Within r2SCAN+rVV10, amorphous Si₀.₈₄Al₀.₁₆Ox (remark: a learned potential made the glass) is found to have a harmonic vibrational heat capacity per unit mass at 500 K of 0.976 J g⁻¹ K⁻¹ and a harmonic vibrational heat capacity per unit mass at 600 K of 1.04 J g⁻¹ K⁻¹.

Within r2SCAN, SnZnBaSi₂ in I4̄m2, No. 119 is found to have a phonon-limited basal-plane resistivity at 300 K of 29.18 uOhm cm, a phonon-limited electrical resistivity ρc at 300 K of 439.6 uOhm cm, a λe-ph of 0.894 and an electron mean free path (EMFP) at 300 K of 5.053 nm.

U₂Cs₂O₇ in C2/m, No. 12 was studied in HSE06, where its electronic part of the relative permittivity (εel) equals 3.35, its index of refraction (n) equals 1.83, its refractive index anisotropy (Δn) equals 0.139, its reflectivity below the band gap equals 0.086 and its αel equals 23.0 Å³ per formula unit.

amorphous B60N27H8Si5 at 2.475 g/cm³ was studied in r2SCAN+rVV10 (remark: a learned potential made the glass), where its site-averaged B Born charge equals 0.84 e, its site-averaged H Born charge equals -0.17 e, its site-averaged N Born charge equals -2.41 e and its site-averaged Si Born charge equals 2.89 e.

Within r2SCAN, Ni5Zn4 in I4/mmm is found to have an ε″ (interband, 0.5 eV) of 102, an ε″ (interband, 0.75 eV) of 77, an ε″ (interband, 1 eV) of 60, an ε″ (interband, 1.25 eV) of 47, an ε″ (interband, 1.5 eV) of 33 and an ε″ (interband, 2 eV) of 16.

A hydrogen vacancy in C₁₆H₆O₈Pb₂ in C2/m, No. 12 (Wyckoff 8j, x = 0.09, y = 0.38, z = 0.72, at equilibrium with the decomposition phases) was studied in r2SCAN+rVV10 with HSE06 band edges, where its defect formation energy of the +1 charge state for EF at the valence band edge equals 0.59 eV, its defect formation energy of the 0 charge state for EF at the valence band edge equals 2.14 eV and its defect formation energy of the -1 charge state for EF at the valence band edge equals 4.61 eV.

TaBiBaO₆ in P3̄1c, No. 163 was studied in r2SCAN+SOC, where its VB spin splitting equals 0.00 meV, its linear-in-k valence-band spin-splitting parameter equals 0.00 eV Å, its SOC-induced conduction-band spin splitting equals 0.00 meV and its CB spin-splitting coefficient α equals 0.00 eV Å.

Mg on Ca's site in CaMgSe2 in R-3m (in the growth that favours it most) was studied in r2SCAN with HSE06 band edges, where its defect formation energy of the +2 charge state for EF at the valence band edge equals 0.59 eV and its defect formation energy of the 0 charge state for EF at the valence band edge equals 0.08 eV.

An aluminum dopant on an arsenic site in ZnY₈As₃Te₄ in R3̄m, No. 166 (1 out of 6) was studied in r2SCAN, where its D(E) averaged from about 0.4 eV below to about 0.4 eV above EF equals 0.417 states/eV per atom.

Within r2SCAN+SOC, holes in K3PtH5 in P4/mbm is found to have a Seebeck coefficient at 600 K and a carrier concentration of 1e+18 cm⁻³ of 732 μV K⁻¹, a Seebeck coefficient at 600 K and a carrier concentration of 1e+19 cm⁻³ of 534 μV K⁻¹, a Seebeck coefficient at 600 K and a carrier concentration of 1e+20 cm⁻³ of 338 μV K⁻¹ and a Seebeck coefficient at 600 K and a carrier concentration of 1e+21 cm⁻³ of 162 μV K⁻¹.

Zn₂SrO₃ in Immm, No. 71 was studied in r2SCAN, where its electronic part of the relative permittivity (εel) equals 4.14, its ε_ion equals 17.3, its index of refraction (n) equals 2.04, its refractive index anisotropy (Δn) equals 0.041, its reflectivity below the band gap equals 0.116 and its αel equals 9.02 Å³ per formula unit.

Sr vacancy in SrLaAgSe2S in Cmcm was studied in HSE06, where its (-/2-) defect level above the top of the valence band equals 0.46 eV and its (-/2-) defect level below the bottom of the conduction band equals 1.85 eV.